Simulation summary

[HSE06] orthorhombic Ba7Mn8V2O10F23 (Cmmm, #65): calculated band gap = 0.84 eV
[HSE06] monoclinic Cu2GaTeSe2 (Cc, #9): calculated band gap = 0.00 eV
[HSE06] La2GeSe (I41/amd): calculated band gap = 0.00 eV
[r²SCAN+D3(BJ)] rhombohedral CO14 (R-3m, #166) (remark: doubtful: two programs disagree under rVV10): calculated band gap = 4.37 eV
[PBEsol] Ir7Rh2 (P-31m), (11-20) surface, 7.0 Å film: calculated band gap = 0.00 eV
[HSE06] monoclinic La2NiInO6 (P2_1/c, #14): calculated band gap = 1.79 eV
[HSE06] Na3Ce2NpTe6 (C2/m): calculated band gap = 1.60 eV
[r2SCAN] tetragonal SrLa2Ag3 (P4/mmm, #123): calculated band gap = 0.00 eV
[AM05] trigonal MgCo2Zn3SnSi (P3m1, #156), 2/2 SL: calculated band gap = 0.00 eV
[revPBE0] rhombohedral NiPbBr6 (R-3, #148): calculated band gap = 1.30 eV
[HSE06] monoclinic Na3TbY2Te6 (C2/m, #12) (remark: 4f levels left out): calculated band gap = 1.80 eV
[HSE06] cubic Rb2NaCmBr6 (Fm-3m, #225): calculated band gap = 5.23 eV